Calculated properties

Compound; Symmetry; Method; Heat of formation [eV per atom]
Rb3Cr2H9; R3m; r²SCAN+rVV10; -0.24
hexagonal zirconium monoxide; -; r²SCAN; -2.91
ZrNi4Al8; R-3m; r²SCAN; -0.47
CoNbO4; P2/c; r²SCAN+U; -2.20